Calculated properties

tetragonal ZnNi2CoN (No. 123) | r2SCAN meta-GGA | log moment slope with log volume: 1.25 | hydrostatic bulk modulus: 209 GPa
monoclinic GaNi6Fe2 (No. 12) | r2SCAN meta-GGA | log moment slope with log volume: 0.65 | hydrostatic bulk modulus: 195 GPa
orthorhombic FeYB2 (No. 62) | r2SCAN meta-GGA | log moment slope with log volume: 2.20 | hydrostatic bulk modulus: 133 GPa
ZnNiCrO4 (Imma) | r2SCAN+U | log moment slope with log volume: 0.32 | hydrostatic bulk modulus: 192 GPa
cubic Ru3CuSr4O12 (No. 229) | r2SCAN meta-GGA | log moment slope with log volume: 0.73 | hydrostatic bulk modulus: 160 GPa
CsCl-type BiTh | r2SCAN+rVV10 | log moment slope with log volume: 3.13 | hydrostatic bulk modulus: 75.3 GPa
triclinic Ir4RhCo5 (No. 2) | r2SCAN meta-GGA | log moment slope with log volume: 1.18 | hydrostatic bulk modulus: 249 GPa
VPd2Cu2 (C2/m) | r2SCAN meta-GGA | log moment slope with log volume: 3.30 | hydrostatic bulk modulus: 166 GPa
triclinic PdRhNi3 (No. 2) | r2SCAN meta-GGA | log moment slope with log volume: 0.61 | hydrostatic bulk modulus: 212 GPa
tetragonal Co4TiSi2 (No. 136) | r2SCAN meta-GGA | log moment slope with log volume: 1.55 | hydrostatic bulk modulus: 185 GPa
CrZn5 (Cmmm) | r2SCAN meta-GGA | log moment slope with log volume: 0.67 | hydrostatic bulk modulus: 93.2 GPa
tetragonal Rh4FeTiMg2 (No. 123) | r2SCAN meta-GGA | log moment slope with log volume: 0.57 | hydrostatic bulk modulus: 175 GPa
rhombohedral Al3CrLa2 (No. 166) | r2SCAN meta-GGA | log moment slope with log volume: 0.54 | hydrostatic bulk modulus: 66.4 GPa
orthorhombic Ir3Rh3Fe2 (No. 47) | r2SCAN meta-GGA | log moment slope with log volume: 0.68 | hydrostatic bulk modulus: 274 GPa
ScTi6Sn4 (R-3m) | r2SCAN meta-GGA | log moment slope with log volume: 1.58 | hydrostatic bulk modulus: 101 GPa
tetragonal Ir6FeCr (No. 123) | r2SCAN meta-GGA | log moment slope with log volume: 1.73 | hydrostatic bulk modulus: 305 GPa
rhombohedral Mg9Y2Sr (No. 166) | r2SCAN meta-GGA | log moment slope with log volume: 0.38 | hydrostatic bulk modulus: 37.8 GPa
rhombohedral Ni8Mg3Ca (No. 160) | r2SCAN meta-GGA | log moment slope with log volume: 2.78 | hydrostatic bulk modulus: 124 GPa
tetragonal CoFeLa2Si2 (No. 115) | r2SCAN meta-GGA | log moment slope with log volume: 1.37 | hydrostatic bulk modulus: 43.4 GPa
tetragonal Zn4Rh5Co (No. 123) | r2SCAN meta-GGA | log moment slope with log volume: 0.46 | hydrostatic bulk modulus: 199 GPa
La12Fe6Ga (Im-3) | r2SCAN meta-GGA | log moment slope with log volume: 0.74 | hydrostatic bulk modulus: 35.3 GPa
monoclinic FeNaP2O6F2 (No. 14) | r2SCAN+U | log moment slope with log volume: 0.00 | hydrostatic bulk modulus: 48.7 GPa
orthorhombic Al6NiCo5 (No. 65) | r2SCAN meta-GGA | log moment slope with log volume: 2.20 | hydrostatic bulk modulus: 177 GPa
orthorhombic SnV2Ti (No. 40) | r2SCAN meta-GGA | log moment slope with log volume: 2.56 | hydrostatic bulk modulus: 115 GPa